[DFT-r2SCAN] Li4Sc3US8 [No. 166]: mean Bader basin volume (Li) = 3.8 Å³, mean Bader basin volume (Sc) = 10.3 Å³, mean Bader basin volume (U) = 19.4 Å³, mean Bader basin volume (S) = 29.4 Å³
[DFT-r2SCAN] SnGe3O8 [Immm]: nearest neighbours (Ge–O) = 1.87 Å, nearest neighbours (Sn–O) = 2.02 Å